{"compound": "Ga4Pu", "space_group": "Imma, orthorhombic", "method": "r2SCAN", "4p-projected electron count per Ga site in the occupied bands": 1.8, "band center ε_4p − EF of occupied Ga states [eV]": -3.42}